Computed values

We ran DD-RSH-CAM on a Li-for-Mg substitution in B1 MgS (remark: further charges may be stable) and found that its trap level E<sub>t</sub> − E<sub>v</sub> (0/-) is 0.51 eV and its trap depth E<sub>c</sub> − E<sub>t</sub> (0/-) is 3.95 eV. When mobile holes (h⁺) in tetragonal SrS<sub>2</sub> (I4/mcm) is calculated with r2SCAN + SOC, the maximum S²σ/τ at 300 K is 4.5 ×10¹⁰ W/(m K² s), the maximum S²σ/τ at 600 K is 13 ×10¹⁰ W/(m K² s) and the maximum S²σ/τ at 900 K is 26 ×10¹⁰ W/(m K² s). When rhombohedral BiMn<sub>2</sub>InO<sub>6</sub> (R3) is calculated with r2SCAN+U, the effective DOS N<sub>v</sub> (T = 300 K) is 6.1e+19 per cm³, the splitting between the top valence band and the next same-spin band is 0.17 eV and the separation of the valence-band edges of the two spin channels is 0.94 eV. When La2Fe2Co15 (R-3m) is calculated with r2SCAN, the average partial charge on lanthanum by Bader partitioning is 1.41 e, the average partial charge on iron by Bader partitioning is 0.28 e and the average partial charge on cobalt by Bader partitioning is -0.23 e. We ran r2SCAN on AuInGeSe3 (Cmcm) (remark: has imaginary modes) and found that its most negative phonon frequency is -52 cm⁻¹, its highest lattice vibrational frequency is 230 cm⁻¹ and its highest zone-center longitudinal optical phonon frequency is 230 cm⁻¹. We ran HSE06 on rhombohedral CsRb<sub>2</sub>InCl<sub>6</sub> (R3) (remark: without LO-TO splitting) and found that its highest optical phonon frequency at Γ is 266 cm⁻¹. When orthorhombic Sc<sub>3</sub>PS<sub>2</sub> (Immm) is calculated with r2SCAN, the modulus of elasticity in shear is 66.5 GPa, the elastic modulus (E) is 164 GPa, the Poisson's ratio σ is 0.23, the theoretical density is 3.52 g cm⁻³, the bulk modulus B is 103 GPa and the universal anisotropy index A^U is 0.56. When triclinic C<sub>21</sub>H<sub>14</sub>BrNO (P-1) is calculated with HSE06, the calculated minimum direct band gap is 2.31 eV and the calculated band gap including spin-orbit coupling is 2.28 eV. When tetragonal Ti<sub>3</sub>Co<sub>2</sub>Ga (P4/mmm) is calculated with r2SCAN, the Co local moment is 1.52 μB. We ran MACE-MPA-0 (machine-learned potential) on a neutral missing Ga atom in tetragonal Ba<sub>3</sub>GaO<sub>5</sub> (I4/mcm) (36-atom cell, from the pure elements) and found that its E<sub>form</sub> is 4.84 eV. We ran r2SCAN on tetragonal CoPt<sub>4</sub> (I4/m) and found that its worst-axis ρ<sub>0λ</sub> is 10.0 ×10⁻¹⁶ Ω m² and its transport spin polarization is -4 %. When the (201) surface of BiMg2O2(PO4) (Cmcm) is calculated with r2SCAN, the surface energy γ is 1.01 J/m2. We ran HSE06 on the Zn–vacancy complex (Zn<sub>Ga</sub>–v<sub>As</sub>) in GaAs (remark: v_As can rearrange into a lower defect) and found that its complex binding energy (energy cost of separating the pair) for (Zn<sub>Ga</sub>–v<sub>As</sub>)<sup>••</sup> from Zn<sub>Ga</sub>′ + v<sub>As</sub><sup>•••</sup> is 1.22 eV and its complex binding energy (energy cost of separating the pair) for (Zn<sub>Ga</sub>–v<sub>As</sub>)<sup>×</sup> from Zn<sub>Ga</sub>′ + v<sub>As</sub><sup>•</sup> is 0.75 eV. When hexagonal Gd<sub>3</sub>AgSiS<sub>7</sub> (P6<sub>3</sub>) is calculated with r2SCAN, the distance to the convex hull is 0.0 meV atom⁻¹, the atomisation energy per atom is 5.06 eV per atom and the theoretical density is 5.47 g cm⁻³. When tetragonal AgCdBeInTe<sub>4</sub> (I-4) is calculated with r2SCAN, the ΔE<sub>f</sub> is -0.41 eV per atom. We ran HSE06 + SOC on mobile holes (h⁺) in tetragonal MgBeTe<sub>2</sub> (P-4m2) and found that its maximum S²σ/τ at 300 K is 6.1 ×10¹⁰ W/(m K² s), its maximum S²σ/τ at 600 K is 21 ×10¹⁰ W/(m K² s) and its maximum S²σ/τ at 900 K is 41 ×10¹⁰ W/(m K² s). We ran OFR2 on orthorhombic MoPt (Amm2) and found that its ΔE<sub>f</sub> is -0.28 eV per atom. We ran r2SCAN+U on monoclinic LiMnP<sub>2</sub>O<sub>7</sub> (P2<sub>1</sub>) and found that its calculated E<sub>gap</sub> is 1.53 eV. We ran r2SCAN on triclinic Ba<sub>4</sub>Zn<sub>3</sub>Fe<sub>2</sub>Si<sub>3</sub>O<sub>16</sub> (P1) and found that its bulk modulus B<sub>0</sub> is 75 GPa. When CaAl2C2 (P-3m1) is calculated with optPBE-vdW, the bulk modulus B<sub>0</sub> is 124 GPa. We ran r2SCAN on monoclinic Sr<sub>3</sub>TaO<sub>6</sub> (P2<sub>1</sub>/c) (remark: In frozen waves, with the same functional and other k-points, the mode nearest to the one at 160i cm⁻¹ lies at 142i, so that frequency is doubtful; In frozen waves, with the same functional and other k-points, the mode nearest to the one at 105i cm⁻¹ lies at 121i, so that frequency is doubtful; In frozen waves, with the same functional and other k-points, the mode nearest to the one at 100i cm⁻¹ lies at 85i, so that frequency is doubtful) and found that its axial strain ε<sub>a</sub> (%) at a volume strain of 1% is 0.28, its relative change in lattice constant b (%) for a volume expansion of 1% is 0.29 and its percent expansion of the c axis for 1% volume expansion is 0.42. When rhombohedral TlCd<sub>2</sub>NpO<sub>6</sub> (R3) is calculated with r2SCAN + SOC, the spin splitting of the valence band is 57 meV, the linear-in-k valence-band spin-splitting parameter is 0.32 eV Å and the spin splitting of the conduction band is 21 meV. We ran r2SCAN with HSE06 band edges on antisite Ag on the Sc sublattice in delafossite AgScO<sub>2</sub> (R-3m) and found that its ZPL for capture of a valence-band hole (initial charge state -2) is 1.94 eV and its classical barrier for nonradiative hole capture in charge state -2 is 0.20 eV. When the C15 MgCu<sub>2</sub>(110)/cubic BeS(110) interface is calculated with r2SCAN+rVV10 with HSE06 band edges (remark: this method failed a lab check: a barrier's change between two metals on one substrate), the n-type Schottky barrier height is 1.53 eV and the p-type Schottky barrier height is 2.54 eV.